| Compound | Symmetry | Case | Theory | Remark | Result |
|---|---|---|---|---|---|
| MgAg₂SnSe₄ | #121 | biaxially strained by +1.5% in the (110) plane, cell otherwise fixed | r²SCAN | - | E(ε) − E(0) 4.051 meV/atom; mean biaxial stress (tension positive) 1.575 GPa |
| BaPb₂Te₃ | #164 | -0.5% equibiaxial strain in (0001) | MACE-MPA-0 (machine-learned potential) | - | E(ε) − E(0) 0.312 meV/atom; mean biaxial stress (tension positive) -0.264 GPa |
| Hg₇Se₅Te₂ | #160 | -0.75% equibiaxial strain in (0001) | GGA-PBEsol | - | E(ε) − E(0) 0.891 meV/atom; mean biaxial stress (tension positive) -0.609 GPa |
| BaScSiF | #129 | -1.5% equibiaxial strain in (100) | GGA-PBEsol | - | E(ε) − E(0) 2.976 meV/atom; mean biaxial stress (tension positive) -1.335 GPa |
| Ti₆Nb₄CoPd | #139 | +1% equibiaxial strain in (110) | MACE-MPA-0 (machine-learned potential) | - | E(ε) − E(0) 0.661 meV/atom; mean biaxial stress (tension positive) 0.640 GPa |
| MgTe | #216 | +4.5% [001]/[110] shear strain | r²SCAN | - | E(ε) − E(0) 4.109 meV/atom; shear stress σ_s 0.866 GPa |
| Mg₃Zn₄O₇ | #160 | +3% equibiaxial strain in (0001) | MACE-MPA-0 (machine-learned potential) | - | E(ε) − E(0) 15.78 meV/atom; mean biaxial stress (tension positive) 6.544 GPa |
| B₅AlP₅As | #156 | ε_[112̄0] = +1.5%, uniaxial | PET-OMat-S (machine-learned potential) | - | E(ε) − E(0) 2.256 meV/atom; uniaxial stress σ (positive in tension) 3.631 GPa |
| Sn5C4O | Immm | -3% biaxial strain in the (001) plane | MACE-MPA-0 (machine-learned potential) | - | E(ε) − E(0) 25.25 meV/atom; mean biaxial stress (tension positive) -10.10 GPa |
| HfRh4In2Si | P4/mmm | -2% biaxial strain in the (001) plane | PET-OMat-S (machine-learned potential) | - | E(ε) − E(0) 8.548 meV/atom; mean biaxial stress (tension positive) -4.476 GPa |
| Pb₂CdSnSe₄ | #160 | ε_[0001] = +1.6%, uniaxial | MACE-MPA-0 (machine-learned potential) | - | E(ε) − E(0) 0.897 meV/atom; uniaxial stress σ (positive in tension) 0.654 GPa |
| γ-InSe | R3m | -1% biaxial strain in the (0001) plane | r2SCAN+D3(BJ) | - | E(ε) − E(0) 1.680 meV/atom; mean biaxial stress (tension positive) -0.896 GPa |
| BaWSe₄ | #141 | biaxially strained by +2% in the (001) plane, cell otherwise fixed | PET-OMat-S+D3(BJ) (machine-learned potential) | - | E(ε) − E(0) 4.508 meV/atom; mean biaxial stress (tension positive) 0.935 GPa |
| gamma′-Ni₃Al | #221 | +2% axial strain along [001] at fixed cross-section | PET-OMat-S (machine-learned potential) | - | E(ε) − E(0) 3.239 meV/atom; uniaxial stress σ (positive in tension) 4.574 GPa |
| CoPS | Pmn21 | +1% uniaxial strain along [100] | GGA-PBEsol | - | E(ε) − E(0) 1.001 meV/atom; uniaxial stress σ (positive in tension) 2.461 GPa |
| Co₄NiCu₅ | #8 | +1.2% equibiaxial strain in (100) | EAM (force field) | - | E(ε) − E(0) 2.428 meV/atom; mean biaxial stress (tension positive) 2.721 GPa |
| wurtzite CdSe | - | +1% equibiaxial strain in (101̄0) | PET-OMat-S (machine-learned potential) | - | E(ε) − E(0) 1.261 meV/atom; mean biaxial stress (tension positive) 0.665 GPa |
| ordered ZnS₀.₇₅Te₀.₂₅ | #160 | -4.5% axial strain along [0001] at fixed cross-section | DFT-LDA | - | E(ε) − E(0) 19.18 meV/atom; uniaxial stress σ (positive in tension) -6.613 GPa |
| Cd₂Zn₄SeS₅ | #1 | ε_[001] = +1%, uniaxial | SevenNet-l3i5+D3(BJ) (machine-learned potential) | - | E(ε) − E(0) 0.418 meV/atom; uniaxial stress σ (positive in tension) 0.618 GPa |
| Na₃AuTe₂ | #214 | ε_[111] = +1.2%, uniaxial | GGA-PBEsol | - | E(ε) − E(0) 0.214 meV/atom; uniaxial stress σ (positive in tension) 0.264 GPa |
| ZrO₂ | #137 | ε_[100] = +1%, uniaxial | TM | - | E(ε) − E(0) 0.735 meV/atom; uniaxial stress σ (positive in tension) 2.221 GPa |
| MoMnFeZn | #216 | -4.5% equibiaxial strain in (001) | GGA-PBEsol | doubtful | E(ε) − E(0) 27.90 meV/atom; mean biaxial stress (tension positive) 0.409 GPa |
| LaPtI | #164 | +0.75% equibiaxial strain in (0001) | rev-vdW-DF2 | - | E(ε) − E(0) 0.718 meV/atom; mean biaxial stress (tension positive) 0.496 GPa |
| wurtzite CdS | #186 | -2% equibiaxial strain in (101̄0) | Stillinger-Weber (force field) | - | E(ε) − E(0) 8.546 meV/atom; mean biaxial stress (tension positive) -2.825 GPa |
| zircon-type LaVO₄ | - | +2.25% equibiaxial strain in (001) | r²SCAN | - | E(ε) − E(0) 8.008 meV/atom; mean biaxial stress (tension positive) 3.799 GPa |
| P | #166 | ε_[0001] = +2.4%, uniaxial | rVV10 | - | E(ε) − E(0) 0.911 meV/atom; uniaxial stress σ (positive in tension) 0.476 GPa |
| ScCo₂C | #180 | +2.4% axial strain along [11̄00] at fixed cross-section | SevenNet-0 (machine-learned potential) | - | E(ε) − E(0) 3.678 meV/atom; uniaxial stress σ (positive in tension) 4.226 GPa |
| Li₆PO₅Br | #216 | +1.5% equibiaxial strain in (001) | r²SCAN | - | E(ε) − E(0) 1.450 meV/atom; mean biaxial stress (tension positive) 1.731 GPa |
| Hf₆CN₅ | #12 | ε_[010] = -2.4%, uniaxial | MACE-MPA-0 (machine-learned potential) | - | E(ε) − E(0) 8.332 meV/atom; uniaxial stress σ (positive in tension) -9.598 GPa |
| ZrTa₅B₆ | #12 | -2% equibiaxial strain in (001) | PET-MAD-S 1.6 (machine-learned potential) | - | E(ε) − E(0) 15.20 meV/atom; mean biaxial stress (tension positive) -10.06 GPa |
| ordered H₃In₀.₅Ga₀.₅NF₃ | #8 | -1% equibiaxial strain in (001) | PET-OMat-S+D3(BJ) (machine-learned potential) | - | E(ε) − E(0) 0.469 meV/atom; mean biaxial stress (tension positive) -0.714 GPa |
| ordered Sr₀.₅Ca₀.₅MgZnGe₂ | #21 | ε_[001] = -2%, uniaxial | PET-OMAD-S (machine-learned potential) | - | E(ε) − E(0) 1.640 meV/atom; uniaxial stress σ (positive in tension) -1.327 GPa |